First-principles data

Compound; Space group; Functional; Result
Cu2YKO4; #123; r2SCAN+U; "per-atom electron population of the occupied O(2p) states 5.1; occupied O 2p band centre relative to the VBM -2.58 eV"
HfFr2Se3; #63; r2SCAN+rVV10; "per-atom electron population of the occupied Hf(5d) states 2.7; per-atom electron population of the occupied Se(4p) states 4.9; occupied Se 4p band centre relative to the VBM -1.63 eV"